Calculated properties

* Co-Fe compound CoFe [#166]: DFT-PBEsol total spin moment 3.95 μB per formula unit
* Y2Co5P2 (yttrium cobalt phosphide) [#123]: DFT-PBEsol (remark: another spin order may be lower) total spin moment 0.54 μB per formula unit
* montroydite (mercury oxide) [#62]: rev-vdW-DF2 total spin moment 0.00 μB per formula unit
* Mo2Tc2C [R-3m]: DFT-r2SCAN total spin moment 0.00 μB per formula unit
* Gd2Ru3Al [P63/mmc]: DFT-r2SCAN total spin moment 12.25 μB per formula unit
* Sc4Nb2C3O3 [#164]: DFT-r2SCAN total spin moment 0.00 μB per formula unit
* Heusler Rh2CuSn: DFT-r2SCAN total spin moment 0.00 μB per formula unit
* Ni-Pd compound Ni4Pd3 [#139]: DFT-PBEsol (remark: another spin order may be lower) total spin moment 3.49 μB per formula unit
* Mn3Pd5 [P2/m]: DFT-HSE06 total spin moment 0.00 μB per formula unit
* Ba-Ti-Ga compound BaTi3Ga5 [#12]: DFT-r2SCAN total spin moment 0.00 μB per formula unit
* lithium gallium oxide (LiGaO2) [#33]: DFT-HSE06 total spin moment 0.00 μB per formula unit
* Fe-Rh-Ir compound Fe5Rh4Ir [#123]: DFT-r2SCAN total spin moment 22.13 μB per formula unit
* NaTi(HF2)F4 [#15]: HSEsol total spin moment 0.00 μB per formula unit
* orthorhombic samarium orthochromite: r²SCAN+U (remark: 4f moments left out) total spin moment 0.00 μB per formula unit
* Sr2Zn2SiN4 [Ccce]: DFT-r2SCAN total spin moment 0.00 μB per formula unit
* BeIn2S4 [I-4]: DFT-r2SCAN total spin moment 0.00 μB per formula unit
* Ir2As (iridium arsenide) [#225]: DFT-r2SCAN total spin moment 0.00 μB per formula unit
* RbAuF6 (rubidium gold fluoride) [#148]: DFT-r2SCAN total spin moment 0.00 μB per formula unit
* Ag3Au3Nb2Te8 (silver gold niobium telluride) [#160]: r²SCAN+rVV10 total spin moment 0.00 μB per formula unit
* niobium(II) sulfide (NbS) [#187]: DFT-r2SCAN total spin moment 0.00 μB per formula unit
* Co3Al [Fm-3m]: AM05 total spin moment 4.02 μB per formula unit
* Eu2Tc2O7 [Fd-3m]: DFT-r2SCAN total spin moment 15.00 μB per formula unit
* SrFe4O7 [C2/c]: PBE+U total spin moment 0.00 μB per formula unit
* K2Pb3I8 (potassium lead iodide) [#12]: r²SCAN+rVV10 total spin moment 0.00 μB per formula unit
* WNiB2 (tungsten nickel boride) [#62]: DFT-r2SCAN total spin moment 0.00 μB per formula unit
* Ti2NiSb2 (titanium nickel antimonide) [#194]: DFT-r2SCAN total spin moment 0.00 μB per formula unit
* In2MnPbTe4 (indium manganese lead telluride) [#121]: revPBE total spin moment 0.00 μB per formula unit
* (SF6)(F2) [Cmcm]: r²SCAN+rVV10 total spin moment 0.00 μB per formula unit
* PtNb8Se20 (platinum niobium selenide) [#12]: r²SCAN+rVV10 total spin moment 0.00 μB per formula unit
* Hf-Ti-Ta-Nb compound HfTiTaNb [#99]: DFT-r2SCAN total spin moment 0.00 μB per formula unit
* Ta3CoB5 (tantalum cobalt boride) [#190]: DFT-r2SCAN total spin moment 0.00 μB per formula unit
* Nb-Co compound NbCo2 [#194]: r²SCAN-L total spin moment 1.41 μB per formula unit